* tetragonal niobium tetratelluride (space group P4/mcc, no. 124): DFT (PBE) cell volume 303.9 Å³, number of formula units Z 2, volume per atom 30.39 Å³
* KTiO(AsO4) (space group Pna21): DFT-LDA volume of the conventional unit cell (Z = 8) 896.0 Å³